Computed values

Ni$_{2}$AgIn in P4/mmm, tetragonal
functional: HSE12s
lowest optical phonon at the zone centre (negative if imaginary): 92.98 cm⁻¹

Nb$_{3}$As in Pm-3n, cubic
functional: MACE-MPA-0 (machine-learned potential)
lowest optical phonon at the zone centre (negative if imaginary): 111.0 cm⁻¹

Mo$_{3}$Ge$_{2}$Si$_{4}$ in C222, orthorhombic
functional: SevenNet-l3i5 (machine-learned potential)
lowest optical phonon at the zone centre (negative if imaginary): 91.01 cm⁻¹

In$_{2}$Te in R-3m, rhombohedral
functional: PET-MAD-S 1.6 (machine-learned potential)
lowest optical phonon at the zone centre (negative if imaginary): 46.99 cm⁻¹

SiGe$_{2}$ in P-3m1, trigonal
functional: r2SCAN meta-GGA
lowest optical phonon at the zone centre (negative if imaginary): 66.95 cm⁻¹
mean lattice thermal conductivity at 300 K: 54.97 W/(m K)
lattice thermal conductivity across the c axis at 300 K: 60.44 W/(m K)
lattice thermal conductivity along the c axis at 300 K: 44.03 W/(m K)
mean lattice thermal conductivity at 300 K with a single isotope of each element: 62.66 W/(m K)

α-bismuth iron oxide
functional: MACE-MPA-0 (machine-learned potential)
lowest optical phonon at the zone centre (negative if imaginary): 82.22 cm⁻¹

Al2Ge2O7 in C2/m
functional: SevenNet-l3i5 (machine-learned potential)
lowest optical phonon at the zone centre (negative if imaginary): -102.3 cm⁻¹

NbW$_{5}$ in P-3m1, trigonal
functional: SevenNet-l3i5 (machine-learned potential)
lowest optical phonon at the zone centre (negative if imaginary): 111.3 cm⁻¹

Sr4YSc7O16 in Pm, at 4 GPa
functional: DFT (PBEsol)
lowest optical phonon at the zone centre (negative if imaginary): 93.25 cm⁻¹
mean electronic relative permittivity: 4.561
long-wavelength refractive index (mean over directions): 2.136

ZrAgCu4 in F-43m
functional: HSE06 hybrid DFT
lowest optical phonon at the zone centre (negative if imaginary): 107.7 cm⁻¹

Ti$_{7}$InN$_{2}$ in Fm-3m, cubic
functional: SevenNet-0 (machine-learned potential)
lowest optical phonon at the zone centre (negative if imaginary): 93.55 cm⁻¹

Sc2CuAgSn2S6 in Cm, +2% uniaxial strain along [100]
functional: r2SCAN meta-GGA
lowest optical phonon at the zone centre (negative if imaginary): 27.09 cm⁻¹
mean electronic relative permittivity: 9.455
long-wavelength refractive index (mean over directions): 3.075

Ca$_{2}$Pd$_{3}$Si in R-3m, rhombohedral
functional: DFT (PBEsol)
lowest optical phonon at the zone centre (negative if imaginary): 85.31 cm⁻¹
resistivity from phonons at 300 K (in the basal plane): 17.49 μΩ cm
resistivity from phonons at 300 K (along c): 7.595 μΩ cm
electron-phonon coupling constant λ: 0.177
electrons' mean free path at 300 K: 18.14 nm

Hg$_{4}$ZnS$_{4}$Se in R3m, rhombohedral
functional: Stillinger-Weber (force field)
lowest optical phonon at the zone centre (negative if imaginary): 32.43 cm⁻¹

Hf$_{4}$Pd in I4/mmm, tetragonal
functional: DFT (PBEsol)
lowest optical phonon at the zone centre (negative if imaginary): 64.34 cm⁻¹

TiWSi in Pnma, orthorhombic
functional: r2SCAN meta-GGA
lowest optical phonon at the zone centre (negative if imaginary): 111.6 cm⁻¹

CuNb5 in Cmmm
functional: HSE06 hybrid DFT
lowest optical phonon at the zone centre (negative if imaginary): 103.0 cm⁻¹

Co$_{2}$RhNi$_{3}$Zn$_{6}$ in Immm, orthorhombic
functional: DFT (PBEsol)
lowest optical phonon at the zone centre (negative if imaginary): 66.30 cm⁻¹

SrZnP in C2/m, monoclinic
functional: r2SCAN meta-GGA
lowest optical phonon at the zone centre (negative if imaginary): 98.60 cm⁻¹

ordered Ge$_{0.6}$Si$_{0.4}$ in R-3m, rhombohedral
functional: PET-OMat-S (machine-learned potential)
lowest optical phonon at the zone centre (negative if imaginary): 53.34 cm⁻¹

NiAs-type scandium monotelluride, -2% axial strain in the [1-100] direction
functional: HSE06 hybrid DFT
lowest optical phonon at the zone centre (negative if imaginary): 122.2 cm⁻¹

trilead tetraoxide (Pb$_{3}$O$_{4}$) in P2$_{1}$/c, monoclinic
functional: r2SCAN+rVV10
lowest optical phonon at the zone centre (negative if imaginary): 48.00 cm⁻¹

Al$_{2}$SeSBr$_{2}$ in P-1, triclinic
functional: r2SCAN+D3(BJ)
lowest optical phonon at the zone centre (negative if imaginary): 44.42 cm⁻¹

CaRh$_{3}$InGe in P-6m2, hexagonal
functional: DFT (PBEsol)
lowest optical phonon at the zone centre (negative if imaginary): -30.80 cm⁻¹

C8H8Br4 in P21/c, at 1 GPa
functional: r2SCAN+D3(BJ)
lowest optical phonon at the zone centre (negative if imaginary): 35.57 cm⁻¹

Cu$_{2}$HgSnSTe$_{3}$ in Cm, monoclinic, under 3 GPa
functional: DFT (PBEsol)
lowest optical phonon at the zone centre (negative if imaginary): 31.69 cm⁻¹

Ti2NbSi2 in P4/mbm
functional: DFT (PBEsol)
lowest optical phonon at the zone centre (negative if imaginary): 119.0 cm⁻¹

Ba2LaRuO6 in P-1, at p = 8 GPa
functional: r2SCAN meta-GGA
remark: not the ground state
lowest optical phonon at the zone centre (negative if imaginary): 58.28 cm⁻¹

LaBN$_{2}$ in R-3m, rhombohedral, biaxially strained by -0.75% in the (10-10) plane
functional: r2SCAN meta-GGA
lowest optical phonon at the zone centre (negative if imaginary): 202.9 cm⁻¹
mean lattice thermal conductivity at 300 K: 17.22 W/(m K)
lattice thermal conductivity across the c axis at 300 K: 16.73 W/(m K)
lattice thermal conductivity along the c axis at 300 K: 18.22 W/(m K)
mean lattice thermal conductivity at 300 K with a single isotope of each element: 17.29 W/(m K)

Ag2In2STe3 in C2
functional: MACE-MPA-0 (machine-learned potential)
lowest optical phonon at the zone centre (negative if imaginary): 31.61 cm⁻¹

ordered ZnTe$_{0.25}$S$_{0.75}$ in Pm, monoclinic
functional: rVV10
lowest optical phonon at the zone centre (negative if imaginary): 34.84 cm⁻¹

HgSc2SeTe3 in P1, lattice parameters set to HgAl2SeTe3 values
functional: PET-OMat-S (machine-learned potential)
lowest optical phonon at the zone centre (negative if imaginary): 23.84 cm⁻¹